Simulation summary

Compound	Symmetry	System	Theory	Enthalpy of formation [eV per atom]	expt.
PrCo4B4	P42/n	-	r2SCAN meta-GGA	-0.36	-
B1 lutetium nitride	-	-	r2SCAN+rVV10	-2.16	formation enthalpy = -72.2 kcal/mol (NaCl type)
HgCd2S3	P3m1	-	DFT-LDA	-0.55	-
Ti4B4O	Pmmm	spin polarization neglected	r2SCAN meta-GGA	-1.39	-
Cs2TlBiF6	R-3	-	r2SCAN+rVV10	-2.65	-
Gd2Ru3Os	P63/mmc	-	r2SCAN meta-GGA	-0.25	-
La2Bi3Te3I9	Cm	-	HSE06+D3	-0.98	-
Ba2MgCd2As4	C2/m	-	r2SCAN+rVV10	-0.81	-
Y2ScZrSb2	P-4m2	-	r2SCAN meta-GGA	-0.98	-
magnesium orthoborate	R-3c	-	r2SCAN+rVV10	-2.76	-
ErTmN2	R-3m	-	DFT (PBEsol)	-1.95	-
Li2Y2Ag	P4/nmm	-	DFT (PBE)	-0.11	-
ScOsBe2B2	Cmmm	no spin	r2SCAN meta-GGA	-0.30	-
AcZrO2N	Pnma	-	r2SCAN+rVV10	-3.10	-
Sr6IrPt2	P-62m	-	r2SCAN meta-GGA	-0.51	-
Na3GaTeO6	C2	-	r2SCAN meta-GGA	-1.72	-